{"compound": "trigonal Mg5BaSb4(10-11)", "space_group": "P-3m1, No. 164", "method": "r2SCAN+rVV10", "surface energy [J/m²]": 0.6}
{"compound": "wurtzite gallium(III) phosphide(21-30)", "measured": "GaP (F-43m): surface energy = 2.6 J/m² (single crystal, (100) face, indentation bend fracture)", "method": "r²SCAN", "surface energy [J/m²]": 0.8}
{"compound": "monoclinic Mo2Zn3O9(001)", "space_group": "P2_1/m, No. 11", "system": "O-terminated, with O and Mo beneath", "method": "r²SCAN", "surface energy [J/m²]": 0.5}
{"compound": "orthorhombic Fe4ErSi2(130)", "space_group": "Pnnm, No. 58", "method": "r²SCAN", "surface energy [J/m²]": 2.0}
{"compound": "rhombohedral Au7CaSr12(4-1-32)", "space_group": "R-3, No. 148", "method": "r²SCAN", "surface energy [J/m²]": 0.4}
{"compound": "orthorhombic Ti3Sc2Si4(031)", "space_group": "Pnma, No. 62", "method": "r²SCAN", "surface energy [J/m²]": 1.9}
{"compound": "ZnInAsSe", "space_group": "R3m", "system": "(01-18) surface", "method": "r2SCAN+rVV10", "surface energy [J/m²]": 0.6}
{"compound": "monoclinic Ag3SbSe2S2(001)", "space_group": "C2, No. 5", "system": "terminated by half a layer of Ag, with Se beneath", "method": "r2SCAN+rVV10", "surface energy [J/m²]": 0.4}